First-principles data

Crystal & Symmetry & Method & Result \\
\hline
Ni₃Pt & C2/m & r2SCAN & volume of the conventional unit cell 96.08 Å³; number of atoms in the cell 8; volume per atom 12.01 Å³ \\
full-Heusler ScPd₂Pb & - & r2SCAN & volume of the conventional unit cell (16 atoms) 292.5 Å³ \\
CsCr₃O₈ & C2/m & r2SCAN & volume of the conventional unit cell 397.7 Å³; number of formula units Z 2 \\
CoP & Pnma & r2SCAN & volume of the conventional unit cell 90.32 Å³; number of formula units Z 4; volume per atom 11.29 Å³ \\
1T-HfSe2 & P-3m1 & LDA & volume of the conventional unit cell 69.39 Å³; number of formula units Z 1; volume per atom 23.13 Å³ \\
TaHfCN & R3m & HISS & volume of the conventional unit cell (hexagonal axes, Z = 3) 135.2 Å³ \\
SrNbNO2 & I4/mcm & vdW-DF3-opt2 & volume of the conventional unit cell 259.6 Å³; number of atoms in the cell 20 \\
Pd₄Cd₅ & C2/m & PET-MAD-S 1.6 (machine-learned potential) & volume of the conventional unit cell (18 atoms) 312.4 Å³ \\
Ba₂MgBi₂ & Ibam & PET-OMat-S (machine-learned potential) & volume of the conventional unit cell (Z = 4) 811.8 Å³; volume per atom 40.59 Å³ \\
CdFe₂F₈ & I422 & PBE+U & volume of the conventional unit cell (Z = 2) 291.5 Å³ \\
In₇N₂P₃As₂ & Cm & LDA & volume of the conventional unit cell 624.6 Å³; number of formula units Z 2 \\
In₂SiGeO₇ & P2₁ & r2SCAN+D3(BJ) & volume of the conventional unit cell 269.8 Å³; number of formula units Z 2 \\